[PET-OMat-S (machine-learned potential)] wurtz-stannite copper zinc germanium selenide: unit cell volume = 360.3 Å³, number of atoms in the cell = 16
[r²SCAN] HgMg6Te7 in I-4m2, #119: unit cell volume = 950.9 Å³, number of atoms in the cell = 28
[r2SCAN+rVV10] RbAuI3 in C2/m, #12: unit cell volume (20 atoms) = 794.6 Å³
[r²SCAN] Ba2C3 in Cmce, #64: cell volume V (20 atoms) = 463.6 Å³
[PET-MAD-S 1.6 (machine-learned potential)] Nb4AuGaC2 in P-6m2, #187: volume of the unit cell = 117.3 Å³, number of atoms in the cell = 8
[r²SCAN] BeCN2 in Pnma: unit cell volume (32 atoms) = 302.7 Å³
[r²SCAN] ZrIrAs in P-43m: conventional cell volume (Z = 4) = 240.8 Å³, volume per atom = 20.07 Å³
[GGA-PBEsol] Ni5Co2Ag4 in Cm, #8: unit cell volume (Z = 2) = 280.1 Å³